First-principles data

Calculations on tricalcium tungstate (Ca3WO6) in R-3 with r²SCAN+U (on a learned potential's structures, which DFT didn't relax again where its forces were small, with any size correction from that potential's own relaxations) (remark: here with no correction for the supercell's size) yield a migration energy for vacancy-mediated O diffusion along the most favorable pathway of 1.70 eV.